DFT results

At the HSE06 with r2SCAN's spin-orbit shift level, CF on Mo0.25W0.75Te2 shows a calculated band gap of Mo0.25W0.75Te2 of 1.22 eV and a calculated band gap of CF of 4.91 eV. At the HSE06 hybrid DFT level, an orthorhombic WSc3O7(110) slab (C2221) (outermost layer half a layer of O, subsurface 2 O and O, from the bulk band edges) shows a surface ionisation energy of 5.76 eV. According to r2SCAN meta-GGA, monoclinic PZT 80/20 (Pb5Zr4TiO15) (Cm) has a refractive index n for polarisation along θ = 66° from z, φ = 180° from x of 2.298, a refractive index n for polarisation along θ = 24° from z, φ = 0° from x of 2.375 and an index of refraction for b-polarized light of 2.384. According to GGA-PBEsol, orthorhombic HgGeSe (Pmn21) (+3.6% biaxial strain in the (001) plane, other dimensions held) (remark: doubtful) has a d_min(Ge–first shell) of 2.603 Å.